Simulation summary

Formula  Symmetry  Theory  Result
Al$_4$Zr$_3$C$_6$  R$\bar{3}$m  r²SCAN  conventional cell volume (hexagonal axes, 39 atoms) 475.0 Å³
Lu2NiSb4  P-4m2  r²SCAN  volume of the unit cell (7 atoms) 167.4 Å³
ordered LaScHf$_{0.5}$Zr$_{0.5}$Pt$_2$  C222  AM05  unit cell volume 445.3 Å³; number of atoms in the cell 20
B$_5$CN$_4$  Pmma  r²SCAN  volume of the unit cell (Z = 2) 120.8 Å³; volume per atom 6.040 Å³
ordered PbS$_{0.25}$Se$_{0.5}$Te$_{0.25}$  Cccm  PET-MAD-S 1.6 (machine-learned potential)  unit cell volume 970.5 Å³; number of atoms in the cell 32
cubic monocalcium silicate perovskite  Pm$\bar{3}$m  MS-PBEl  unit-cell volume (5 atoms) 46.79 Å³
Ti$_5$Zn$_2$O$_{12}$  R$\bar{3}$  r2SCANh  unit cell volume (hexagonal axes) 579.7 Å³; number of formula units Z 3
VZnInF$_6$  P312  r²SCAN  unit cell volume 144.4 Å³; number of formula units Z 1; volume per atom 16.04 Å³
NbZrAg$_3$S$_5$  P$\bar{1}$  r2SCAN+rVV10  unit cell volume 1591 Å³; number of formula units Z 8; volume per atom 19.89 Å³
Sn$_2$Hf$_8$Sc$_2$N$_9$  R$\bar{3}$m  r²SCAN  unit-cell volume (hexagonal axes) 831.0 Å³; number of atoms in the cell 63
Zr$_4$C$_2$TeSe  P$\bar{6}$m2  r2SCAN+rVV10  conventional cell volume 138.1 Å³; number of formula units Z 1
LaGeSi  Imma  r²SCAN  unit cell volume 274.9 Å³; number of atoms in the cell 12
ZnLi$_2$SiSeSTe$_2$  P1  PET-MAD-S 1.6+D3(BJ) (machine-learned potential)  unit-cell volume (Z = 1) 190.2 Å³
AlCr$_4$Mo  F$\bar{4}$3m  MS1  volume of the conventional unit cell (Z = 4) 300.3 Å³
CaAuRuSi2  I-4m2  PBEsol  volume of the unit cell (Z = 2) 170.2 Å³
Ag2SnPbI6  P4/m  PET-OMAD-S (machine-learned potential)  unit cell volume 401.2 Å³; number of atoms in the cell 10; volume per atom 40.12 Å³